DFT results

| Crystal | Symmetry | Method | Electronic contribution to the dielectric constant from r2SCAN |
|---|---|---|---|
| Zn2Al3Sb3Te2 | C2 | r²SCAN | 9.44 |
| Bi₂TeS₂ | No. 160 | r²SCAN | 14.99 |
| HgHfF₆ | No. 148 | r²SCAN | 2.40 |
| Ag2CdGeTe3Se | P1 | r²SCAN | 10.64 |